Bi2ZnLa in P4/nmm; r2SCAN+rVV10; colour CIELAB (L*): 81; colour CIELAB (a*): -1; colour CIELAB (b*): 2; colour CIELAB (C*): 2
Na2CsH2F in Immm, neutral Na-site vacancy, 30-atom simulation cell; r²SCAN; mean outward shift of the defect site's first shell of neighbours: 0.233 Å; largest shift of a host atom: 0.293 Å
Ruddlesden–Popper TiPrNaO4, interchange of one Na atom and one Pr atom, charge: 0; r²SCAN; energy to exchange two nearby atoms: 1.44 eV
Fe2Ta4N in Fd-3m; r²SCAN; energy of formation: -0.5 eV/atom
LaSb3O9 in Cmcm, La-site vacancy, at the allowed chemical potentials that minimize its formation energy; r2SCAN with HSE06 band edges; formation energy with Fermi level at valence band top (charge +1): 5.87 eV; formation energy with Fermi level at valence band top (charge -1): 7.64 eV; formation energy with Fermi level at valence band top (charge -2): 8.54 eV; formation energy with Fermi level at valence band top (charge -3): 10.06 eV
GaAlAg2S4 in I-4; r²SCAN; energy of formation: -0.8 eV/atom
X1-Lu2SiO5; r²SCAN; rms displacement along one axis at 0 K (Lu): 0.029 Å; rms displacement along one axis at 0 K (Si): 0.039 Å; rms displacement along one axis at 0 K (O): 0.054 Å
BiTaBaO6 in P312; PBEsol+U; volume: 16 Å³/atom
Pa2Tl3NaS6 in C2/m; HSE06; sizes of the largest moments within atomic spheres (Pa): 0.88 μB
MnTl2Cl5 in Cm; r2SCAN+U+rVV10 shifted to the HSE06 gap; refractive index at 589 nm (perpendicular to the bc plane): 2.11; refractive index at 589 nm (along b): 2.46; refractive index at 589 nm (along c): 2.53
kappa-FeMo4Hf9; r²SCAN; magnetisation: 0.047 T; spin polarisation at Fermi level: -9 %
H2SeBr6 in C2/c; r2SCAN+rVV10; calculated least direct gap: 2.40 eV
Al7Zn2Cr2 in C2/m; r²SCAN; quadrupole coupling size (Zn): 15.6 MHz; highest NQR line (Zn): 4.56 MHz
Al17O21N3 in P1, N-site vacancy, position 1a, x/a = 0.86, y/b = 0.09, z/c = 0.84; r2SCAN with HSE06 band edges (remark: further charges may be stable); transition level above valence band (+3/+2): 1.35 eV; transition level below conduction band (+3/+2): 4.51 eV; transition level above valence band (+2/+1): 1.82 eV; transition level below conduction band (+2/+1): 4.04 eV; transition level above valence band (+1/0): 5.45 eV; transition level below conduction band (+1/0): 0.42 eV
AlPd2Cu in P4/mmm; HSE06; calculated band gap: 0.0 eV
Bi3Pr5 in P63/mcm; r2SCAN+rVV10; reflectance (450 nm): 44 %; reflectance (550 nm): 37 %; reflectance (633 nm): 40 %; reflectance (650 nm): 42 %
GaNb4Ge in P4/mcc; r²SCAN; unscreened plasma energy of free electrons: 3.71 eV; least unscreened plasma energy over polarisations: 3.03 eV; lowest plasmon: 19.28 eV; sunlight absorbed by an opaque piece: 42 %; daylight through a 10 nm film: 19 %; width of hyperbolic range: 0.00 eV
GaCuMnLi in F-43m; r²SCAN; energy of formation: -0.2 eV/atom
B19 AuTi martensite; r²SCAN; sizes of spin moments (with spin-orbit coupling, Ti): 0.95 μB
diamond cubic Si in Fd-3m, substitutional In complexed with C in an interstitial position; HSE06; transition level above valence band (0/-1): 0.66 eV; transition level below conduction band (0/-1): 0.48 eV
AlSrF6 in Fm-3m; r²SCAN; absorption of a small sphere in water (400 to 700 nm): 3.6 μm²/μm³; absorption of a small sphere in water (700 to 1350 nm): 1.3 μm²/μm³
Y8P3OS4 in R-3m; r²SCAN; resistivity times mean free path along worst axis: 24.3 ×10⁻¹⁶ Ω m²
LaAlSe2 in Pm; r²SCAN; distance to the next valence band: 2.68 eV
Ga5Rh6Hf in Cmmm; r²SCAN (remark: metallic, and in good metals electrons carry most of the heat); bulk over shear modulus: 2.73; longitudinal sound speed: 5.26 km/s; transverse sound speed: 2.61 km/s; mean sound speed: 2.93 km/s; Debye temperature: 361 K; minimum lattice thermal conductivity: 1.0 W/(m K)